DFT results

PET-OMAD-S (machine-learned potential) run on SrYSi (space group I4/mmm) finished: lowest optical phonon at the zone centre (negative if imaginary) = 63.73 cm⁻¹
r2SCAN+U run on MnTa2O6 (space group P42/mnm) finished: mean on site force constant (Mn) = 136 N/m, mean on site force constant (Ta) = 447 N/m, mean on site force constant (O) = 222 N/m